Simulation summary

r2SCAN predicts that Pd2Si (P4/nmm) has a shortest Pd–Si distance of 2.31 Å. r2SCAN gives Cu₈Pt₃ (#12) a shortest Pt–Cu distance of 2.58 Å and a dNN(Cu–Cu) of 2.59 Å. r2SCAN predicts that Ga₆Cr₂Hf₃ (#59) has a shortest Cr–Ga distance of 2.56 Å, a dNN(Ga–Ga) of 2.58 Å and a shortest Hf–Ga distance of 2.72 Å. r2SCAN gives ordered LaPt₂Sb₁.₅As₀.₅ (#115) a shortest Pt–As distance of 2.61 Å, a shortest Pt–Sb distance of 2.61 Å and a shortest La–Pt distance of 3.44 Å. r2SCAN gives Al₅Ag₅Ca₂ (#47) a shortest Ag–Al distance of 2.68 Å and a shortest Ca–Ag distance of 3.08 Å. r2SCAN gives IrMn₂ (#63) a dNN(Mn–Mn) of 2.63 Å and a shortest Mn–Ir distance of 2.65 Å.